MgBeGe2P4 [I-4], on the lattice of MgBeSi2P4
functional: r²SCAN
lowest optical phonon at the zone centre (negative if imaginary): 116.2 cm⁻¹
mean electronic relative permittivity: 9.114
long-wavelength refractive index (mean over directions): 3.019

AgGaSe$_{2}$ [P$\bar{4}$m2, tetragonal]
functional: r²SCAN+rVV10
elastic constant (C11): 94.7 GPa
elastic constant (C12): 30.3 GPa
elastic constant (C13): 53.0 GPa
elastic constant (C33): 90.2 GPa
elastic constant (C44): 18.4 GPa
elastic constant (C66): 7.9 GPa

BaPd$_{3}$Al$_{2}$ [P6/mmm, hexagonal]
functional: r²SCAN
states at the Fermi level: 0.26 per eV per atom

FeVO$_{4}$ [I$\bar{4}$m2, tetragonal], N replacing O (N$_{O}$), 1 in 16
functional: PBEsol+DMFT
largest lasting moment of a d shell in the paramagnet: 4.551 μB
largest instantaneous moment of a d shell: 4.596 μB

BaNi$_{4}$Bi$_{12}$ [Im$\bar{3}$, cubic]
functional: r²SCAN+rVV10
electrons per atom (filled shells, Bi 6p): 3.3
band centre from the Fermi level (filled shells, Bi 6p): -3.00 eV

Cs$_{2}$PbSe$_{2}$S [C2/m, monoclinic]
functional: r²SCAN+rVV10
mean Bader basin volume (Cs): 40.5 Å³
mean Bader basin volume (Pb): 25.1 Å³
mean Bader basin volume (Se): 45.5 Å³
mean Bader basin volume (S): 36.7 Å³

Cu$_{2}$InAlSe$_{4}$ [I$\bar{4}$, tetragonal]
functional: r²SCAN
mean Bader charge (Cu): 0.42 e
mean Bader charge (In): 1.12 e
mean Bader charge (Al): 2.20 e
mean Bader charge (Se): -1.04 e

Ba$_{2}$Au$_{5}$Ga [I4mm, tetragonal]
functional: r²SCAN
unscreened plasma energy of free electrons: 4.12 eV
least unscreened plasma energy over polarisations: 2.89 eV
lowest plasmon: 8.31 eV
plasmonic quality −ε1/ε2 at 633 nm: 0.03
sunlight absorbed by an opaque piece: 42 %
daylight through a 10 nm film: 31 %

BaZn2(PO4)2 [P21/c], interstitial O, in the growth that favours it most
functional: r²SCAN with HSE06 band edges
formation energy with Fermi level at valence band top (charge +2): 1.92 eV
formation energy with Fermi level at valence band top (charge +1): 1.75 eV
formation energy with Fermi level at valence band top (charge 0): 2.87 eV
formation energy with Fermi level at valence band top (charge -1): 5.88 eV
formation energy with Fermi level at valence band top (charge -2): 9.27 eV

C2H4BrN3 [P21/c]
functional: r²SCAN+rVV10
elastic constant (C11): 26.1 GPa
elastic constant (C12): 17.3 GPa
elastic constant (C13): 15.1 GPa
elastic constant (C22): 20.1 GPa
elastic constant (C23): 10.7 GPa
elastic constant (C33): 32.0 GPa

amorphous As$_{12}$Ga$_{12}$Se$_{47.1}$S$_{28.9}$
functional: a learned potential
density: 3.722 g/cm³
number density: 35.112 atoms/nm³
mean coordination: 2.417

Dy2O2Te [I4/mmm]
functional: r²SCAN
elastic constant (C11): 204 GPa
elastic constant (C12): 47.3 GPa
elastic constant (C13): 42.9 GPa
elastic constant (C33): 139 GPa
elastic constant (C44): 23.6 GPa
elastic constant (C66): 67.0 GPa